First-principles data

Task: estimate the Kwant, on bands from HSE06 with spin-orbit coupling result for orthorhombic potassium nickel phosphide K2NiP2 (Cmcm, No. 63) (remark: or less).
Answer: tunnelling current density under 0.3 V reverse bias -6 log₁₀ of A/cm²